At the r2SCAN level, Mg3Zr12Zn (P4/mmm) shows a median phonon energy weighted by contribution to the resistivity at 77 K of 13 meV.

According to r2SCAN, CaSn₃(P₂O₇)₂ (P2₁/c) has a calculated spin-orbit-corrected direct band-gap energy of 2.45 eV.

At the HSE06 level, Sc on the In site (Sc_{In}) in InAl₂BN₄ (P-42m) (1-in-8 replacement) shows a calculated widest band gap in the vicinity of the Fermi level of 3.447 eV and a calculated energy of the lowest unoccupied state relative to the highest occupied state of 3.447 eV.

Experiment gives BaSnS2 (P21/c) a band gap of 2.4 eV (monoclinic). At the r²SCAN+rVV10, corrected for spin-orbit coupling level, BaSnS₂ (P2₁/c) shows a calculated direct gap Eg^dir of 2.15 eV.

At the r2SCAN level, Rh₄Zn₃Sn (R-3m) shows a ħω_p of 5.42 eV, a Fermi-surface rms average of vF of 7.33 ×10⁵ m/s, a ρλ of 13.0 ×10⁻¹⁶ Ω m², a smallest principal plasma frequency of 5.06 eV, a maximum Drude plasma frequency of 5.59 eV and a resistivity–mean free path product along the best axis of 12.4 ×10⁻¹⁶ Ω m².

According to a learned potential, a-La₀.₅₁Si₀.₄₁Ti₀.₀₈O₁.₁₂N₀.₄₂ has a mass density of 4.881 g/cm³, an atomic number density ρ0 of 67.820 atoms/nm³ and a mean cation co-ordination number of 5.668.

According to rigid-ion Morse (force field), BaEr2MnO5 (Immm) has a lowest zone-centre optic mode frequency (negative when imaginary) of 64.15 cm-1.

According to r2SCAN, Ti₃Sn (Pm-3m) has a calculated E_gap of 0.0 eV.

According to HSE06, ScYAl₂N₄ (P2/m) (lattice fixed to that of ScInAl₂N₄) has a calculated E_gap of 1.6 eV.

According to r²SCAN with HSE06 band edges, an Al vacancy (V_{Al}) in CaAl₄S₇ (Pmn2₁) (Wyckoff site 4b, x = 0.25, y = 0.84, z = 0.73) has a ZPL energy for electron capture by the +1 charge state of 2.32 eV and a lattice reorganization energy λ (e⁻ capture, initial q = +1) of 1.81 eV.

According to r2SCAN, TlCeF₅ (Immm) has a calculated direct gap Eg^dir of 1.86 eV and a calculated Eg (with SOC) of 1.78 eV.

At the r2SCAN level, RbK₂Mg₃H₉ (R-3m) shows a ⟨q_Bader⟩(Rb) of 0.78 e, a ⟨q_Bader⟩(K) of 0.82 e, a ⟨q_Bader⟩(Mg) of 1.65 e and a ⟨q_Bader⟩(H) of -0.82 e.

At the mTASK level, Ni2GeO4 (Fd-3m) (-2% biaxial strain in the (001) plane) shows a net magnetic moment μ of 0.6 Bohr magnetons per atom.

At the r2SCAN level, Pd₈AlSb₂ (Immm) shows a ħω_p of 4.52 eV, a Fermi-surface rms average of vF of 6.54 ×10⁵ m/s, a ρλ of 16.5 ×10⁻¹⁶ Ω m², a smallest principal plasma frequency of 3.84 eV, a maximum Drude plasma frequency of 5.14 eV and a resistivity–mean free path product along the best axis of 13.1 ×10⁻¹⁶ Ω m².

According to HSE06, KLiBaBr₄ (P2₁/m) has a calculated direct gap Eg^dir of 5.33 eV and a calculated Eg (with SOC) of 5.25 eV.

At the r2SCAN level, iridium-193 Mössbauer spectra of La₂Ni₃IrAs₄ (P-4m2) shows an Ir isomer shift δ (vs. Ir metal) of -0.80 mm/s.